{"compound": "Rh₃Cu₇", "space_group": "C2/m", "system": "(110) surface plane, 10.5 Å slab", "method": "WC", "electronic density of states near the Fermi level (within about 0.2 eV) [states/eV per atom]": 1.036}
{"compound": "KAlSeTe", "space_group": "I2₁2₁2₁", "method": "LDA", "computed electronic band gap [eV]": 2.4}
{"compound": "Cu2HfSe3", "space_group": "C2/m", "system": "holes", "method": "r2SCAN + spin-orbit coupling", "remark": "The undoped crystal's own electrons and holes change the coefficient by 10 μV/K or more up to 10¹⁸ per cm³ at 600 K and up to 10¹⁹ at 900 K, and the second set's often at heavier doping and lower temperature too. Those values, of which some even have their sign reversed, hang on the gap, and on giving electrons and holes the same relaxation time. r2SCAN usually makes a gap too narrow", "max. power factor/τ (T = 300 K) [×10¹⁰ W/(m K² s)]": 8.9, "max. power factor/τ (T = 600 K) [×10¹⁰ W/(m K² s)]": 25, "max. power factor/τ (T = 900 K) [×10¹⁰ W/(m K² s)]": 39}
{"compound": "TlBaTaS4", "space_group": "Pnma", "method": "r2SCAN+rVV10", "number of electrons in occupied 3p states per S atom": 4.7, "occupied S 3p band center relative to the valence band maximum [eV]": -1.81}
{"compound": "Rb₂NiH₄", "space_group": "I4/mmm", "system": "(100) surface plane, 5.9 Å slab", "method": "HSE06", "surface ionisation energy [eV]": 4.3}
{"compound": "Sr₃CuFe₂O₈", "space_group": "Pmmm", "system": "(001) surface plane, terminated by a half-occupied layer of CuO over O", "method": "r2SCAN", "azimuthally averaged tensile surface stress [N/m]": 2.2}
{"compound": "SnH8", "space_group": "I-4m2", "system": "at 1 GPa", "method": "evGW0@r2SCAN", "computed lowest direct bandgap [eV]": 8.894}
{"compound": "Nd₂N", "space_group": "R3̄m", "method": "r2SCAN", "remark": "4f moments left out", "magnetic moment per atom [Bohr magnetons per atom]": 0.2}